Simulation summary

Calculations on Hf₂Ir₄InSn (P4/mmm, no. 123) with DFT-PBEsol yield a volume of 16.6 Å³/atom. With DFT (r2SCAN), we obtain for B11 TiAg (P4/nmm) an unscreened Drude plasma frequency ħω_p of 4.37 eV, a lowest bare plasma energy over all polarisations of 3.41 eV, a lowest plasmon energy of 10.26 eV, a −ε1/ε2 at 633 nm of 0.21, an absorptance averaged over the solar spectrum in the opaque limit of 39 % and a luminous transmittance of a 10 nm thick film of 18 %. With DFT (r2SCAN), we obtain for Ce11BiO24 (P-3m1) (remark: the magnetic order is undecided) a net spin moment of 0.03 μ_B/atom. With r2SCAN+rVV10, we obtain for Mo₂Se₃S (P3m1, no. 156) (for T = 300 K) an upper cut-off frequency enclosing 50% of the integrated spectral thermal conductivity κ(ω) of 75 cm-1 and an upper cut-off frequency enclosing 90% of the integrated spectral thermal conductivity κ(ω) of 134 cm-1.